Simulation summary

- nickel oxyhydroxide [Cm]: r²SCAN+U+rVV10 conventional cell volume 64.72 Å³, number of formula units Z 2, volume per atom 8.090 Å³